Simulation summary

K$_3$BaCu$_7$S$_6$ (C2/m, monoclinic); r²SCAN shifted to the HSE06 gap; RI (long-wavelength limit): 2.50; electronic part of the relative permittivity (ε$_{el}$): 6.26; refractive index at 589 nm: 2.80; double refraction at long wavelengths: 0.268; birefringence at 589 nm: 0.424; direct absorption edge (α = 1 μm⁻¹): 1.16 eV